Simulation summary

the (11-20) BaInO6Te surface (P312) (t_film = 8.2 Å) was studied in r2SCAN meta-GGA, where its mean distance to the nearest neighbour equals 2.000 Å, its distance between the film's outermost nuclei equals 7.594 Å and its shortest distance between two atoms equals 1.831 Å.
The (11-20) surface of MgPbSnSe3 (P3m1) (8.3 Å film) was studied in HSE06 hybrid DFT, where its mean distance to the nearest neighbour equals 2.685 Å, its distance between the film's outermost nuclei equals 6.872 Å and its shortest distance between two atoms equals 2.581 Å.
YAs (Pm-3m) (on the lattice of YSb) was studied in r2SCAN meta-GGA, where its mean distance to the nearest neighbour equals 3.293 Å and its mean distance from the As site to its 8 nearest neighbours equals 3.293 Å.
Cu3Pd5 (P4/mmm) (fixed Au5Cu3 cell) was studied in r2SCAN meta-GGA, where its mean distance to the nearest neighbour equals 2.718 Å and its mean distance from the Pd site to its 12 nearest neighbours equals 2.809 Å.
Within r2SCAN meta-GGA, AuBi2Cs3K2 (R-3m) (sheared by +1.8% between the [0001] and [11-20] axes) is found to have a mean distance to the nearest neighbour of 3.383 Å, a shortest distance from Cs to its first shell of neighbours of 3.733 Å and a longest distance from Cs to its first shell of neighbours of 4.581 Å.
Within r2SCAN meta-GGA, the (110) BiInNi surface (F-43m) (t_film = 9.0 Å) is found to have a mean distance to the nearest neighbour of 2.670 Å, a distance between the film's outermost nuclei of 6.963 Å and a shortest distance between two atoms of 2.564 Å.
Within r2SCAN meta-GGA, SiSn (Imm2) (-4.5% uniaxial strain along [001], other dimensions held) is found to have a mean distance to the nearest neighbour of 2.453 Å, a shortest distance from Si to its first shell of neighbours of 2.344 Å and a longest distance from Si to its first shell of neighbours of 2.584 Å.
Within DFT (PBEsol), B4NbV2 (Immm) (fixed Zr2NbB4 cell) is found to have a mean distance to the nearest neighbour of 2.101 Å and a mean distance from the V site to its 6 nearest neighbours of 2.415 Å.